Computed values

## Ca2SeTe (P-6m2)
LDA results
lowest optical-branch frequency at the BZ center (negative for an imaginary mode): 67.37 cm-1

## RbAg2F7 (C2/c)
r²SCAN results
cell volume per atom: 16.5 A^3/atom

## Ba2UO3N (Immm)
r²SCAN results
net spin moment: 0.00 μB per atom

## Ba2Pd3ZnSb4 (P-4m2)
r2SCAN+rVV10 results
principal component of the electric field gradient at the barium site: -3.32 ×10²¹ V/m²
EFG asymmetry parameter η at the Ba site: 0.87
absolute value of the nuclear quadrupole coupling constant of barium: 18.9 MHz
highest ν_NQR(Ba): 10.6 MHz
principal component of the electric field gradient at the zinc site: -0.96 ×10²¹ V/m²
EFG asymmetry parameter η at the Zn site: 0.00

## copper(II) hexafluorotitanate (P-1)
r²SCAN results
m_e* along a: 5.9 m_0
electron effective mass along [001]: 26 m_0

## Li2MgTiO4 (Pmn21)
r²SCAN results
max. k_t²: 22.8 %
maximum longitudinal piezoelectric coefficient d_33: 30.2 pC/N
highest longitudinal piezoelectric stress constant: 1.34 C/m²
largest thin-film transverse piezoelectric coefficient e31,f: 1.50 C/m²
maximum longitudinal piezoelectric voltage coefficient: 256.4 mV m/N
(e31,f²/ε)_max: 25.5 GPa

## MgMnB2O5 (P-1)
r2SCAN+U results
magnetic ordering temperature in the mean-field approximation: 57 K
Curie–Weiss θ: -61 K
bandwidth of the spin-wave dispersion: 6.1 meV
highest magnon speed: 2.8 km s⁻¹

## Cr5Al (P4/mmm)
GGA-PBEsol results
remark: doubtful; without LO-TO splitting
highest optical phonon frequency at Γ: 362 cm-1

## SrBi3Fe3TiO12 (R3)
r2SCAN+U and HSE06 results
high-frequency relative permittivity: 5.84
ionic dielectric constant ε_ion: 38.4
optical index n: 2.42
linear birefringence: 0.128
reflectivity below the band gap: 0.172
electronic dipole polarizability: 36.6 Å³ per formula unit

## NH4Ga(NH3)F4 (C2/m), electrons
r2SCAN + spin-orbit coupling results
maximum PF/τ at 300 K: 3.0 ×10¹⁰ W/(m K² s)
maximum PF/τ at 600 K: 8.3 ×10¹⁰ W/(m K² s)
maximum PF/τ at 900 K: 15 ×10¹⁰ W/(m K² s)

## AgCu2PS4 (I-42m), N on S's site
HSE06 results
acceptor level (0/-) above E_v: 0.47 eV
acceptor level (0/-) below E_c: 2.06 eV

## calcium metasilicate (P2_1/c)
r2SCAN + spin-orbit coupling results
valence-band spin splitting Δ_v: 0.00 meV
valence-band spin-splitting coefficient α: 0.00 eV Å
conduction-band spin splitting Δ_c: 0.00 meV
conduction-band spin-splitting coefficient α: 0.00 eV Å

## BaSr2SnO (P4/mmm)
MACE-MPA-0+D3(BJ) (machine-learned potential) results
remark: without LO-TO splitting
highest optical phonon frequency at Γ: 208 cm-1

## TiCuGa (Immm)
r²SCAN results
Cu–Ga nearest-neighbor distance: 2.39 Å
Ti–Cu nearest-neighbor distance: 2.77 Å

## Rh2O3(II)-type gallia, temperature: 300, grain: 20, mass of: Ga, mass: 102.9
Boltzmann equation in r2SCAN, with Ga's mass set to 102.9 results
orientation-averaged phonon thermal conductivity at 300 K from the Boltzmann transport equation using r²SCAN and a modified mass for one element: 8.90 W m-1 K-1
r2SCAN Boltzmann-transport lattice thermal conductivity κ_l along the best-conducting direction at 300 K after mass substitution on one element: 9.53 W m-1 K-1
lowest directional κ_L at 300 K (r2SCAN, phonon BTE, mass of one element altered): 8.42 W m-1 K-1
κ_L,max/κ_L,min at 300 K (r²SCAN, BTE, mass of one element modified): 1.13
isotopically pure average lattice thermal conductivity at 300 K (r2SCAN, BTE, one element's mass changed): 9.00 W m-1 K-1
mean phonon Γ/ω at 300 K (r2SCAN BTE, atomic mass of one species altered): 2.20 %

## Sr2ZnSn2 (C2/m)
r²SCAN results
L* value: 78
CIE a*: -2
yellowness (b*): -4
C*: 4